At the PBEsol+DMFT level, Co$_2$Al$_3$ [P-3m1, no. 164] shows an electronic heat capacity coefficient γ of 13.675 mJ/(mol K²). At the PBEsol+DMFT level, TiV$_2$WN$_2$ [Imm2, no. 44] shows an electronic heat capacity coefficient γ of 13.140 mJ/(mol K²).